DFT results

Task: estimate the r2SCAN meta-GGA result for NiPd8Ag2 in C2/m.
Answer: Ni 3d contribution to N(EF) in states per eV per Ni atom 0.62, Pd 4d contribution to N(EF) in states per eV per Pd atom 0.90 and Ag 4d contribution to N(EF) in states per eV per Ag atom 0.11

Task: estimate the r2SCAN meta-GGA result for C3 Cr1 Mo1 Y2 in No. 8.
Answer: Y 4d contribution to N(EF) in states per eV per Y atom 0.36, Mo 4d contribution to N(EF) in states per eV per Mo atom 0.63, Cr 3d contribution to N(EF) in states per eV per Cr atom 1.02 and C 2p contribution to N(EF) in states per eV per C atom 0.11

Q: What does r2SCAN meta-GGA give for Cr1 Ir1 Mn1 Ti1 in No. 216?
A: The Ti 3d contribution to N(EF) in states per eV per Ti atom is 0.036, the Cr 3d contribution to N(EF) in states per eV per Cr atom is 0.006, the Mn 3d contribution to N(EF) in states per eV per Mn atom is 0.030 and the Ir 5d contribution to N(EF) in states per eV per Ir atom is 0.003.

Q: What does r2SCAN meta-GGA give for Ni4 Pd1 Pt3 in No. 123?
A: The Ni 3d contribution to N(EF) in states per eV per Ni atom is 1.12, the Pd 4d contribution to N(EF) in states per eV per Pd atom is 0.43 and the Pt 5d contribution to N(EF) in states per eV per Pt atom is 0.49.

Q: What does r2SCAN meta-GGA give for Cu1 Hf1 Ti1 in No. 123?
A: The Hf 5d contribution to N(EF) in states per eV per Hf atom is 0.33, the Ti 3d contribution to N(EF) in states per eV per Ti atom is 0.56 and the Cu 3d contribution to N(EF) in states per eV per Cu atom is 0.063.

Task: estimate the r2SCAN meta-GGA result for Ag2 Al1 Ca6 in No. 69.
Answer: Ca 3d contribution to N(EF) in states per eV per Ca atom 0.49, Ag 4d contribution to N(EF) in states per eV per Ag atom 0.029 and Al 3p contribution to N(EF) in states per eV per Al atom 0.60

Task: estimate the r2SCAN meta-GGA result for BaPd2Al2 in I4/mmm.
Answer: Ba 5d contribution to N(EF) in states per eV per Ba atom 0.48, Pd 4d contribution to N(EF) in states per eV per Pd atom 0.20 and Al 3p contribution to N(EF) in states per eV per Al atom 0.48

Q: What does r2SCAN meta-GGA give for Ga1 Pd4 Si1 in No. 62?
A: The Pd 4d contribution to N(EF) in states per eV per Pd atom is 0.19, the Ga 4s contribution to N(EF) in states per eV per Ga atom is 0.081, the Ga 4p contribution to N(EF) in states per eV per Ga atom is 0.34 and the Si 3p contribution to N(EF) in states per eV per Si atom is 0.37.

Task: estimate the r2SCAN meta-GGA result for Ca1 Cu5 In1 in No. 119.
Answer: Ca 3d contribution to N(EF) in states per eV per Ca atom 0.47, Cu 3d contribution to N(EF) in states per eV per Cu atom 0.089, In 5s contribution to N(EF) in states per eV per In atom 0.069 and In 5p contribution to N(EF) in states per eV per In atom 0.50

Q: What does r²SCAN+rVV10 give for K2 La1 Pa1 Te4 in No. 10?
A: The La 5d contribution to N(EF) in states per eV per La atom is 0.31, the La 4f contribution to N(EF) in states per eV per La atom is 0.045, the Pa 6d contribution to N(EF) in states per eV per Pa atom is 0.45, the Pa 5f contribution to N(EF) in states per eV per Pa atom is 1.10, the Te 5s contribution to N(EF) in states per eV per Te atom is 0.002 and the Te 5p contribution to N(EF) in states per eV per Te atom is 0.038.

Q: What does r2SCAN meta-GGA give for ScHfPt4In2 in P-6m2?
A: The Sc 3d contribution to N(EF) in states per eV per Sc atom is 0.69, the Hf 5d contribution to N(EF) in states per eV per Hf atom is 0.82, the Pt 5d contribution to N(EF) in states per eV per Pt atom is 0.23, the In 5s contribution to N(EF) in states per eV per In atom is 0.037 and the In 5p contribution to N(EF) in states per eV per In atom is 0.64.

Q: What does r2SCAN meta-GGA give for ordered TaGa₀.₅Al₀.₅ in No. 63?
A: The Ta 5d contribution to N(EF) in states per eV per Ta atom is 0.68, the Ga 4s contribution to N(EF) in states per eV per Ga atom is 0.015, the Ga 4p contribution to N(EF) in states per eV per Ga atom is 0.18 and the Al 3p contribution to N(EF) in states per eV per Al atom is 0.067.

Q: What does r2SCAN meta-GGA give for TiCrGaC in P-3m1?
A: The Ti 3d contribution to N(EF) in states per eV per Ti atom is 0.50, the Cr 3d contribution to N(EF) in states per eV per Cr atom is 0.57, the Ga 4s contribution to N(EF) in states per eV per Ga atom is 0.031, the Ga 4p contribution to N(EF) in states per eV per Ga atom is 0.25 and the C 2p contribution to N(EF) in states per eV per C atom is 0.070.

Task: estimate the r2SCAN meta-GGA result for Hf5Ti5Si6 in Amm2.
Answer: Hf 5d contribution to N(EF) in states per eV per Hf atom 0.37, Ti 3d contribution to N(EF) in states per eV per Ti atom 0.81 and Si 3p contribution to N(EF) in states per eV per Si atom 0.052

Task: estimate the r2SCAN meta-GGA result for La5Ag4Zn in P4/mmm.
Answer: La 5d contribution to N(EF) in states per eV per La atom 1.10, La 4f contribution to N(EF) in states per eV per La atom 0.11, Ag 4d contribution to N(EF) in states per eV per Ag atom 0.066 and Zn 3d contribution to N(EF) in states per eV per Zn atom 0.020

Q: What does r2SCAN meta-GGA give for Al1 Mo6 Si1 in No. 200?
A: The Mo 4d contribution to N(EF) in states per eV per Mo atom is 0.55, the Al 3p contribution to N(EF) in states per eV per Al atom is 0.14 and the Si 3p contribution to N(EF) in states per eV per Si atom is 0.13.